Calculated properties

Calculations on hexagonal Ag2AsPSr2 in P-6m2 with hybrid DFT (HSE06) yield a cell volume V of 145.5 Å³ and a number of formula units Z of 1. With DFT (r2SCAN), we obtain for In5AlN3As3 in P3m1 a cell volume V (Z = 1) of 246.4 Å³ and a volume per atom of 20.54 Å³. With DFT (r2SCAN), we obtain for monoclinic MoO13V4 in Pm a cell volume V (Z = 2) of 467.6 Å³. With DFT-PBEsol, we obtain for hexagonal In3Mg3NiRh2 in P-62m a cell volume V of 154.4 Å³ and a number of formula units Z of 1. With DFT-PBEsol, we obtain for tetragonal CdK2MgP2 in P-4m2 a cell volume V of 148.1 Å³ and a number of atoms in the cell of 6. With DFT (r2SCAN), we obtain for Sc2CrIr5B2 in P4/mbm a cell volume V (20 atoms) of 268.0 Å³. Calculations on BiOF in Pnma with DFT (r2SCAN) yield a cell volume V (Z = 4) of 174.8 Å³. With DFT (r2SCAN), we obtain for orthorhombic MnSbTi in Pnma a cell volume V of 220.1 Å³, a number of formula units Z of 4 and a volume per atom of 18.34 Å³. Calculations on trigonal Pb2Po2S3Sb2 in P-3m1 with r²SCAN+rVV10 yield a cell volume V of 260.1 Å³ and a number of formula units Z of 1. With DFT (r2SCAN), we obtain for EuFCl in P4/nmm a cell volume V of 116.5 Å³ and a number of formula units Z of 2. With DFT (r2SCAN), we obtain for monoclinic BaLa2MoO6 in P21 a cell volume V (20 atoms) of 309.2 Å³. With DFT (LDA), we obtain for hexagonal MgNSc2 in P63/mmc a cell volume V of 135.0 Å³ and a number of atoms in the cell of 8. Calculations on rhombohedral AgLiO in R3m with SevenNet-0 (machine-learned potential) yield a cell volume V (hexagonal axes) of 449.6 Å³ and a number of formula units Z of 12. With DFT (r2SCAN), we obtain for SrAu2ZnSn in I-4m2 a cell volume V of 232.5 Å³, a number of atoms in the cell of 10 and a volume per atom of 23.25 Å³. With hybrid DFT (HSE06), we obtain for monoclinic CaEuSn4 in P2/m a cell volume V of 187.8 Å³, a number of atoms in the cell of 6 and a volume per atom of 31.30 Å³. With DFT (LDA), we obtain for orthorhombic K2Pd3Te4 in Fmmm (remark: doubtful: it relaxed to a cell whose proportions differ from the given one's by over 8%) a cell volume V of 968.5 Å³ and a number of formula units Z of 4.